crystal; space group; case; functional; remark; energy relative to the ferromagnetic start [meV per Mn atom]
trigonal La6Mn2InGaS14; P3, no. 143; no spin; r²SCAN; doubtful: two programs disagree under PBEsol; 1987